Simulation summary

crystal; symmetry; method; result
Ni2Se3; No. 163; r2SCAN; "mean Bader charge (Ni) 0.52 e; mean Bader charge (Se) -0.34 e"
MgO8V4; No. 5; r²SCAN+U; "mean Bader charge (Mg) 1.76 e; mean Bader charge (V) 2.05 e; mean Bader charge (O) -1.25 e"